DFT results

Crystal	Theory	Remark	Result
HfZrO₄ (001) [P2₁] [ferroelectric hafnia (100)] with a SrTe (100) [Fm3̄m] overlayer	r2SCAN+rVV10 with HSE06 band edges	-	valence-band offset (SrTe minus HfZrO₄) 3.48 eV; conduction-band offset (SrTe minus HfZrO₄) -0.0379 eV
InSb (100) [F4̄3m] with a ZnSnSb₂ (100) [I4̄2d] overlayer, lattice match 2	r2SCAN+rVV10 with dielectric-dependent hybrid r2SCAN band edges	not checked against measurements	valence-band offset (ZnSnSb₂ minus InSb) 0.08 eV; conduction-band offset (ZnSnSb₂ minus InSb) 0.34 eV
PbBi₂S₄ (100) [Pnma] with a CdSe (101̄0) [P6₃mc] overlayer	r2SCAN+rVV10 with HSE06 band edges	-	valence-band offset (CdSe minus PbBi₂S₄) 0.110 eV; conduction-band offset (CdSe minus PbBi₂S₄) 0.285 eV
Ba₃As₂O₈ (0001) [R3̄m] with a MoSe₂ (0001) [P6₃/mmc] overlayer	r2SCAN+rVV10 with HSE06 band edges	-	valence-band offset (MoSe₂ minus Ba₃As₂O₈) 0.701 eV; conduction-band offset (MoSe₂ minus Ba₃As₂O₈) -4.17 eV
WSe₂ (0001) [P6₃/mmc] with a SnNb₂O₆ (100) [C2/c] overlayer	r2SCAN+rVV10 with HSE06 band edges	-	valence-band offset (SnNb₂O₆ minus WSe₂) -0.553 eV; conduction-band offset (SnNb₂O₆ minus WSe₂) 0.512 eV
YOF (0001) [R3̄m] with a ZnPdF₆ (0001) [R3̄] overlayer	r2SCAN+rVV10 with HSE06 band edges	-	valence-band offset (ZnPdF₆ minus YOF) -2.60 eV; conduction-band offset (ZnPdF₆ minus YOF) -5.36 eV
P42/mnm SnO2(100) on Pnma YF3(111)	r2SCAN+rVV10 with HSE06 band edges	-	valence-band offset (SnO₂ minus YF₃) 1.99 eV; conduction-band offset (SnO₂ minus YF₃) -5.47 eV
B (011̄2) [R3̄m] with a GaN (101̄0) [P6₃mc] overlayer	r2SCAN+rVV10 with HSE06 band edges	-	valence-band offset (GaN minus B) -1.80 eV; conduction-band offset (GaN minus B) -0.657 eV
P42/nmc HfO2(101) on F-43m InSb(110)	r2SCAN+rVV10 with HSE06 band edges	-	valence-band offset (HfO₂ minus InSb) -4.20 eV; conduction-band offset (HfO₂ minus InSb) 2.02 eV
Pm-3m Ca3SnO(110) on P41212 SiO2(100)	r2SCAN+rVV10 with HSE06 band edges	-	valence-band offset (Ca₃SnO minus SiO₂) 5.54 eV; conduction-band offset (Ca₃SnO minus SiO₂) -1.77 eV
AgI (110) [F4̄3m] with a PdS (101) [P4₂/m] overlayer	r2SCAN+rVV10 with HSE06 band edges	-	valence-band offset (PdS minus AgI) -0.351 eV; conduction-band offset (PdS minus AgI) -1.75 eV
P63/mmc BN(0001) on I-42d CuInS2(101)	r2SCAN+rVV10 with HSE06 band edges	-	valence-band offset (BN minus CuInS₂) -1.26 eV; conduction-band offset (BN minus CuInS₂) 3.07 eV
F-43m AlAs(110) on P-4m2 AlInP2(100) [zincblende (110)], fit 3	DFT-HSE06	this method missed its lab check	valence-band offset (AlAs minus AlInP₂) 0.09 eV; conduction-band offset (AlAs minus AlInP₂) -0.12 eV
Ca₂GeO₄ (101) [Pnma] with an AgScO₂ (011̄2) [R3̄m] overlayer	r2SCAN+rVV10 with HSE06 band edges	-	valence-band offset (AgScO₂ minus Ca₂GeO₄) 0.65 eV; conduction-band offset (AgScO₂ minus Ca₂GeO₄) -1.28 eV
P21/c As2Se3(010) on Fm-3m PbF2(110)	r2SCAN+rVV10 with HSE06 band edges	-	valence-band offset (As₂Se₃ minus PbF₂) 1.67 eV; conduction-band offset (As₂Se₃ minus PbF₂) -1.80 eV
GaSb (110) [F4̄3m] with a SiC (110) [F4̄3m] overlayer	r2SCAN+rVV10 with HSE06 band edges	-	valence-band offset (SiC minus GaSb) -1.35 eV; conduction-band offset (SiC minus GaSb) 0.26 eV